First-principles data

Formula, Space group, Theory, Result
tantalum tribromide, Pm-3m, r2SCAN+rVV10, unit cell volume 901.9 Å³; number of atoms in the cell 28
erlichmanite (osmium disulfide), -, DFT (PBE), unit cell volume (12 atoms) 181.7 Å³; volume per atom 15.14 Å³
wurtzite CuI, P63mc, PET-OMat-S (machine-learned potential), conventional cell volume (Z = 2) 111.3 Å³; volume per atom 27.83 Å³
ordered Sn0.5Ge0.5S0.5Se1.5, P3m1, PET-MAD-S 1.6+D3(BJ) (machine-learned potential), cell volume V (6 atoms) 142.1 Å³
SrSc17B36, R-3m, DFT (r2SCAN), unit cell volume (hexagonal axes) 1665 Å³; number of atoms in the cell 162; volume per atom 10.28 Å³
K2NaSbS4, I-42m, SevenNet-l3i5 (machine-learned potential), unit-cell volume 450.4 Å³; number of atoms in the cell 16; volume per atom 28.15 Å³
ZnCdAs8, P-1, DFT (PBEsol), unit cell volume 226.2 Å³; number of formula units Z 1; volume per atom 22.62 Å³
Ta3MnS6, P63/mcm, MACE-MPA-0 (machine-learned potential), unit-cell volume (20 atoms) 357.9 Å³; volume per atom 17.89 Å³